Simulation summary

compound, space group, theory, remark, formation energy [eV per atom]
NaBi3V2O10, P1, r2SCAN, -, -2.01
Rb2UCl6 (rubidium hexachlorouranate(IV)), C2/m, r2SCAN+U, -, -2.23
ordered Mg0.25Zn0.75Te, P-43m, r2SCAN, -, -0.67
Sr3Sc2O6, R-3c, r2SCAN, -, -3.38
Mn4Rh4Pt5, I4/m, r2SCAN, -, -0.42
Y2MgRu2, Immm, r2SCAN, -, -0.26
Ti4N5, I4/m, r2SCAN, -, -1.73
AgCu6Ge, P-6m2, HSE06, doubtful: it includes the strain energy of another functional's geometry, 0.02
Nb2Cr3Co, R-3m, SOGGA, doubtful: it includes the strain energy of another functional's geometry, -0.06
KCa2InCl6, R3, r2SCAN, -, -2.29
La2NiSn3, Pmm2, BEEF-vdW, -, -0.60
YLuO4, C2/m, r2SCAN, -, -3.22